Computed values

Q: What does r2SCAN+rVV10 give for Eu₂OI₂ (Ibam)?
A: The volume scaling exponent of the magnetic moment is 0.01 and the B is 30.2 GPa.

Task: estimate the r2SCAN+rVV10 shifted to the HSE06 gap result for K₂MnSe₂S (P-1).
Answer: static index of refraction (electronic only) 2.73, ε∞ 7.46, refractive index at 589 nm 2.44, birefringence in the long-wavelength limit 0.741, birefringence at 589 nm 1.290 and threshold energy for direct absorption of 1 per micrometer 0.97 eV

Q: What does r2SCAN give for Ca3PtAl3Sn2 (P-62m)?
A: The main component Vzz of the EFG tensor at Ca is 0.78 ×10²¹ V/m², the asymmetry parameter of the electric field gradient at Ca is 0.88, the magnitude of e²qQ/h at the Ca site is 0.770 MHz, the highest NQR transition frequency for Ca is 0.151 MHz, the main component Vzz of the EFG tensor at Al is -1.91 ×10²¹ V/m² and the asymmetry parameter of the electric field gradient at Al is 0.32.

Q: What does HSE06+SOC give for ordered Mg₀.₅Hg₀.₅Se (R3m)?
A: The intrinsic Seebeck coefficient at 600 K is -614 μV K⁻¹ and the intrinsic Seebeck coefficient at 900 K is -422 μV K⁻¹.

Q: What does r2SCAN+rVV10 give for C5H4N2O5Pb (P21/c)?
A: The B0 is 41 GPa.

Q: What does HSE06 give for Cs₂RbMg₁₂As₉ (Cmmm)?
A: The calculated electronic band gap is 1.74 eV.

Q: What does GFN1-xTB (tight binding) give for ordered Sn₀.₃Si₀.₇ (I-4m2) (remark: without LO-TO splitting)?
A: The maximum zone-center phonon frequency (no LO-TO splitting) is 435 cm-1.

Q: What does MACE-MPA-0 (machine-learned potential) give for SrAlGaSe4 (Ama2)?
A: The lowest zone-centre optic mode frequency (negative when imaginary) is 41.62 cm-1.

Task: estimate the r2SCAN+SOC result for Hf2CoPt9 (P4/mmm).
Answer: magneto-crystalline anisotropy energy density K_MCA 0.57 MJ/m³ and magneto-crystalline anisotropy energy E_MCA 0.66 meV per magnetic atom

Task: estimate the r2SCAN+rVV10 result for (SnO₂)₀.₈(GeO₂)₀.₁₄(ZnO)₀.₀₆ glass (remark: a learned potential made the glass).
Answer: harmonic vibrational heat capacity per unit mass at 500 K 0.464 J g⁻¹ K⁻¹ and harmonic vibrational heat capacity per unit mass at 600 K 0.481 J g⁻¹ K⁻¹

Task: estimate the PET-MAD-S 1.6+D3(BJ) (machine-learned potential) result for B5N4As (I-4).
Answer: lowest zone-centre optic mode frequency (negative when imaginary) 391.4 cm-1, lattice thermal conductivity at 300 K, averaged over x, y and z 71.45 W/(m·K), lattice thermal conductivity perpendicular to the c axis at 300 K 70.82 W/(m·K), κph ∥ c at 300 K 72.71 W/(m·K) and κl,avg (300 K, no isotope scattering) 75.23 W/(m·K)

Q: What does HSE06 give for Ge₃Sn₈C (P3m1) (-1.5% biaxial strain in the (0001) plane)?
A: The calculated electronic band gap is 0.00 eV.